First-principles data

Task: estimate the r2SCAN result for CoRh2Te2 (Ibam).
Answer: resistivity times mean free path along worst axis 29.3 ×10⁻¹⁶ Ω m²

Q: What does r2SCAN give for MnBeTlS₃ (#63)?
A: The theoretical band gap is 0.45 eV.